Within r2SCAN, ZrVSe₂ in P3̄m1 is found to have an average volume per atom of 19.2 Å3/atom.